Simulation summary

crystal & symmetry & theory & remark & result \\
\hline
CaNi$_{4}$Ga$_{2}$ & P4$_{2}$/mnm & r²SCAN & - & DOS(E$_{F}$) 0.58 per eV per atom \\
MgPd$_{2}$Ag & P4/mmm & SevenNet-0 (machine-learned potential) & doubtful: it relaxed to a cell whose proportions differ from the given one's by over 8% & frequency of the lowest Γ-point optical mode (negative values denote imaginary frequencies) 94.73 1/cm \\
Th$_{3}$Pd$_{4}$ & R$\bar{3}$ & r²SCAN & - & elastic constant C$_{15}$ -2.3 GPa \\
Ca$_{3}$Ni$_{4}$Si$_{4}$ & I$\bar{4}$3m & r²SCAN & - & bulk modulus B$_{0}$ 104 GPa \\